First-principles data

Zn2AlNSe2 in Cmc21 by PBEsol+D3(BJ) → unit cell volume (Z = 4) 420.3 Å³
monoclinic PbSbF5 in Cm by PBE0 → unit cell volume (14 atoms) 242.6 Å³
tetragonal Pb2SSe in P4/mmm by optB88-vdW → conventional cell volume 116.5 Å³, number of formula units Z 1, volume per atom 29.13 Å³
trigonal Ti2NbCAs2 in P3m1 by GGA-PBEsol → volume of the unit cell (6 atoms) 87.66 Å³, volume per atom 14.61 Å³
orthorhombic Sr2InVS6 in Pmm2 by GGA-PBEsol → unit cell volume (10 atoms) 238.7 Å³
tetragonal RbP3 in I4/mcm by LDA → unit cell volume (16 atoms) 470.3 Å³, volume per atom 29.39 Å³
tetragonal FeSb2 (iron diantimonide) in I4/mcm by TM → unit cell volume (Z = 4) 229.2 Å³
CaSi2B2O8 in Pnma by PBE+D3 → unit cell volume (Z = 4) 549.6 Å³
rhombohedral GdGaF6 in R-3 by r2SCAN+rVV10 → conventional cell volume (hexagonal axes, 24 atoms) 331.4 Å³
tetragonal GeS2 (germanium disulfide) in P41212 by GGA-PBEsol → cell volume V 276.5 Å³, number of formula units Z 4
orthorhombic PbAl2O4 (lead aluminate) in Ama2 by MACE-MPA-0 (machine-learned potential) → unit cell volume (Z = 4) 415.7 Å³
RhAl3 in Pm-3n by PET-OMAD-S (machine-learned potential) → volume of the conventional unit cell 115.4 Å³, number of formula units Z 2, volume per atom 14.42 Å³
cubic Pd2ZrGa in Fm-3m by optB86b-vdW → volume of the conventional unit cell (16 atoms) 263.7 Å³
cubic CaMg2 in Fd-3m by r²SCAN → volume of the unit cell (Z = 8) 680.4 Å³
monoclinic Ag2ZrTe3 in C2/m by HSE06 → volume of the unit cell (24 atoms) 685.9 Å³, volume per atom 28.58 Å³
monoclinic Sc4AsSb2Bi in P2/m by PET-MAD-S 1.6 (machine-learned potential) → cell volume V (8 atoms) 196.7 Å³
Li6Sn4S5 in C2/m by r2SCAN+rVV10 → unit-cell volume (60 atoms) 1400 Å³
monoclinic In6Te5S in Cm by rVV10 → unit-cell volume (24 atoms) 859.4 Å³
tetragonal HfPtS4 in P-4m2 by GGA-PBEsol → volume of the unit cell 108.5 Å³, number of atoms in the cell 6
ZrPdSi in P-6m2 by HSE06 → unit-cell volume (3 atoms) 49.49 Å³
cubic sodium tantalate in Pm-3m by GGA-PBE → unit cell volume 62.90 Å³, number of formula units Z 1
monoclinic Zn2TaN3 in C2/m by GGA-PBEsol → unit cell volume (Z = 4) 247.7 Å³, volume per atom 10.32 Å³
triclinic Au(SeO3)Br in P-1 by r2SCAN+rVV10 → volume of the unit cell 438.5 Å³, number of atoms in the cell 24, volume per atom 18.27 Å³
rhombohedral SrCu4Sb2 in R-3m by r²SCAN → unit cell volume (hexagonal axes, 21 atoms) 407.8 Å³